DFT results

Compound  Symmetry  Method  Result
In2S3  Imm2  PBEsol  unit cell volume (Z = 2) 256.9 Å³; volume per atom 25.69 Å³
Sr2TiRuO6  P4/mmm, #123  optB88-vdW  unit cell volume (10 atoms) 122.1 Å³; volume per atom 12.21 Å³
Ti3Pd2In3  P-62m  r²SCAN  unit cell volume 145.0 Å³; number of formula units Z 1; volume per atom 18.13 Å³
Ti3O4  Pmmm, #47  r²SCAN+U  unit cell volume (Z = 1) 75.53 Å³
B1 barium sulfide  -  PET-OMAD-S (machine-learned potential)  unit cell volume (8 atoms) 255.5 Å³
Sc6Al2O  Fm-3m, #225  SCAN+rVV10  unit cell volume (Z = 4) 684.1 Å³
Zn3Al2Se6  R3, #146  SevenNet-0 (machine-learned potential)  unit cell volume (hexagonal axes) 816.0 Å³; number of atoms in the cell 33
Hg5SSe4  I-4m2, #119  Stillinger-Weber (force field)  unit cell volume 550.2 Å³; number of atoms in the cell 20; volume per atom 27.51 Å³
Ge5SSe2Te2  Cm  PBEsol  unit cell volume 462.6 Å³; number of formula units Z 2
Sc5Au3  P4/mmm, #123  PBEsol  unit cell volume 162.8 Å³; number of formula units Z 1; volume per atom 20.35 Å³
Hf8Fe3Ni  P422, #89  PBEsol  unit cell volume (12 atoms) 210.2 Å³; volume per atom 17.52 Å³
AlSCl  R3m, #160  PET-MAD-S 1.6+D3(BJ) (machine-learned potential)  unit cell volume (hexagonal axes, Z = 3) 207.1 Å³; volume per atom 23.02 Å³